Simulation summary

Compound; Symmetry; Case; Method; Remark; Highest zone-center phonon frequency [cm-1]
monoclinic AuAg₂Pd₆Mg₃; #12; +0.8% biaxial strain in the (001) plane; GGA-PBEsol; without LO-TO splitting; 254
Zr3PtCu2Zn3; P-62m; -; r²SCAN; "doubtful: it relaxed to a cell whose proportions differ from the given one's by over 8%; without LO-TO splitting"; 214
RbAcSeTe; R3m; -; BEEF-vdW; without LO-TO splitting; 128
rhombohedral Hg₃BeSeTe₃; #160; -; GGA-PBEsol; without LO-TO splitting; 458
hexagonal Al₃Co₂Sr; #191; -; SevenNet-l3i5 (machine-learned potential); without LO-TO splitting; 340
triclinic Ga₂MgTe₃Se; #1; -; r²SCAN+rVV10; without LO-TO splitting; 276
triclinic V₃BiSr₂O₁₁; #2; -; r²SCAN; without LO-TO splitting; 961
Hf2S; P63/mmc; -; GGA-PBEsol; without LO-TO splitting; 326
monoclinic NiCoZr₂; #11; +0.5% biaxial strain in the (001) plane; MACE-MPA-0 (machine-learned potential); without LO-TO splitting; 188
hexagonal Pd₅Si; #189; -; PET-OMat-S (machine-learned potential); without LO-TO splitting; 220
Y6C3Se2S; C2/m; +1.5% biaxial strain in the (001) plane, other dimensions held; PET-MAD-S 1.6 (machine-learned potential); without LO-TO splitting; 448
Hf2AlC; R-3m; -; PET-OMat-S (machine-learned potential); without LO-TO splitting; 596
hexagonal InNi₂Zr; #194; -; GGA-PBEsol; without LO-TO splitting; 233
rhombohedral Sc₂CuO; #160; +3% biaxial strain in the (0001) plane, other dimensions held; HSE; without LO-TO splitting; 306
SrMgAg2Zn2; P-3m1; -; PET-MAD-S 1.6 (machine-learned potential); without LO-TO splitting; 211
SrCuInS3; P21/m; -; r²SCAN; without LO-TO splitting; 300